We ran SG4 on RuAl₇ [P2/m] and found that its electronic DOS in a window of about ±0.2 eV centered on the Fermi energy is 0.389 states/eV per atom.

We ran HSE06 hybrid DFT on Hf₃ZrIn₃(0001) surface [P6₃/m] (10.0 Å thick layer) and found that its electronic DOS in a window of about ±0.2 eV centered on the Fermi energy is 0.696 states/eV per atom.

When NiGaP [F-43m] is calculated with r2SCAN meta-GGA, the electronic DOS in a window of about ±0.2 eV centered on the Fermi energy is 0.276 states/eV per atom, the average Fermi velocity is 6.167 10⁵ m/s, the free-carrier plasma energy averaged over all directions is 4.587 eV and the orientationally averaged ρλ figure of merit is 15.32 10⁻¹⁶ Ω m².

When CuSbAs₂ [I-42d] ((001) biaxial strain, ε = -3%) is calculated with r2SCAN meta-GGA, the electronic DOS in a window of about ±0.2 eV centered on the Fermi energy is 0.117 states/eV per atom, the strain energy is 13.86 meV/atom and the mean in-plane stress σ_∥ (positive = tensile) is -3.090 GPa.

When Mg₃Al [Pm-3m] is calculated with HSE06 hybrid DFT, the electronic DOS in a window of about ±0.2 eV centered on the Fermi energy is 0.358 states/eV per atom.

We ran r2SCAN meta-GGA on the (110) surface of VMnRuZn [F-43m] (8.3 Å film) (remark: doubtful) and found that its electronic DOS in a window of about ±0.2 eV centered on the Fermi energy is 0.610 states/eV per atom, its spin polarization ratio near the Fermi energy is -23.08 % and its maximum local spin moment is 4.025 μB.

We ran DFT-LDA on plutonium diselenide (PuSe₂) [P4/nmm] ((001) biaxial strain, ε = +1%) and found that its electronic DOS in a window of about ±0.2 eV centered on the Fermi energy is 2.290 states/eV per atom, its spin polarization ratio near the Fermi energy is 93.02 % and its maximum local spin moment is 4.830 μB.

We ran BLYP on Ca₆Mg₂CN [P4/mmm] (at 2 gigapascals) and found that its electronic DOS in a window of about ±0.2 eV centered on the Fermi energy is 0.922 states/eV per atom.

We ran PBEsol+SOC on FeNiZn₂ [P4/mmm] and found that its electronic DOS in a window of about ±0.2 eV centered on the Fermi energy is 0.537 states/eV per atom, its maximum local spin moment is 2.386 μB and its maximum absolute local orbital moment is 0.068 μB.

We ran DFT (PBEsol) on MnCo2Ge [Fm-3m] (-3% biaxial strain in the (001) plane) and found that its electronic DOS in a window of about ±0.2 eV centered on the Fermi energy is 0.386 states/eV per atom, its average Fermi velocity is 4.289 10⁵ m/s, its spin polarization ratio near the Fermi energy is 61.27 %, its maximum local spin moment is 2.953 μB, its strain energy is 17.71 meV/atom and its mean in-plane stress σ_∥ (positive = tensile) is -8.201 GPa. Experiment gives unstrained MnCo2Ge (Fm-3m) an ordered moment of 3.61 μB (for Mn, spin moment, neutron scattering).

When Ni₂Cu₂Al₃ [I4mm] ((001) biaxial strain, ε = -2.4%) is calculated with DFT (PBEsol), the electronic DOS in a window of about ±0.2 eV centered on the Fermi energy is 0.320 states/eV per atom, the strain energy is 4.607 meV/atom and the mean in-plane stress σ_∥ (positive = tensile) is -2.725 GPa.

We ran SCAN+rVV10 on Au₆GeBi₂(0001) surface [P-3m1] (5.8 Å thick layer) (remark: doubtful) and found that its electronic DOS in a window of about ±0.2 eV centered on the Fermi energy is 0.356 states/eV per atom.